r2SCAN gives cubic AlIrCoMn [F-43m] an energy above the convex hull of 21 meV atom⁻¹, a cohesive energy per atom of 5.26 eV/atom, a N(EF) of 0.30 per eV per atom, a band value of the electronic specific heat coefficient of 2.80 mJ/(mol K²), a density ρ of 10.63 g cm⁻³ and a SOC-corrected formation energy of -0.584 eV/atom. r2SCAN predicts that AuSn4 with 1/4 substitution of Au atoms by Pt and 4/16 substitution of Sn atoms by Sb (remark: it fails the test of stability) has a relative volume of formation of -0.554 %, a heat of formation (ΔH_form) of -0.112 eV/atom and an energy relative to competing phases of 0.059 eV/atom. PBEsol+DMFT predicts that a (001) slab of tetragonal Cu4Ni4Pd [I4/mmm] (film thickness 7.1 Å) has a Sommerfeld coefficient γ of 223.74 mJ/(mol K²). r2SCAN+rVV10 predicts that Si0.48Ba0.29Nb0.23O1.825 glass (remark: a learned potential made the glass) has a vibrational entropy (300 K) of 2.38 k_B per atom and a zero-point energy (ZPE) of 82.0 meV atom⁻¹. r2SCAN, quasi-harmonic to first order, at constant pressure, with the electrons' part, if any gives orthorhombic VMn2O5 [Pnma] a r2SCAN-calculated heat capacity Cp at 300 K of 154.4 J/(mol K). PBEsol+DMFT gives Ti5Mn4Ru [P4/mmm] a Sommerfeld coefficient γ of 39.28 mJ/(mol K²). PBEsol+DMFT gives VWSe2Te2 [P-6m2] a Sommerfeld coefficient γ of 20.958 mJ/(mol K²). r2SCAN gives trigonal MgNa2Rb3F9 [P-3m1] an energy above the convex hull of 64 meV atom⁻¹, a cohesive energy per atom of 3.65 eV/atom, a N(EF) of 0.91 per eV per atom, a band value of the electronic specific heat coefficient of 31.9 mJ/(mol K²) and a density ρ of 3.53 g cm⁻³.